Computed values

We ran AFQMC on the volume (with the RPA's size correction) on Fr2Te in Fm-3m and found that its V$_{AFQMC}$ is 60.63 Å³ per atom, its AFQMC volume correction is -0.2 % and its bulk modulus from auxiliary-field quantum Monte Carlo is 11 GPa.